Computed values

B4AsN3 [P-43m, #215]
functional: LDA
VRH shear modulus G: 247.1 GPa
modulus of elasticity (Hill average): 573.7 GPa
largest normal-mode wavenumber at the simulation cell's Brillouin-zone center: 1150 1/cm
mixing energy relative to BN and BAs in the F-43m structure: 680.3 meV per atom
νH: 0.161
Vickers hardness HV from an empirical formula: 37.31 GPa

AlGa3As4/Ga3InAs4 heterostructure with a cation-first interface and −1% strain in Ga3InAs4
functional: LDA
remark: positive if it keeps its carrier in the second material
offset between the conduction band minima: 0.397 eV

Ba2SrIn2O6 [I4/mmm, #139]
functional: r2SCAN+rVV10
net magnetization: 0.0 μB per atom

LaCrC2 [Pnma]
functional: r²SCAN
crystal density: 6.17 g/cm^3
atomisation energy per atom: 5.71 eV atom⁻¹
electronic density of states at the Fermi level N(EF): 0.20 per eV per atom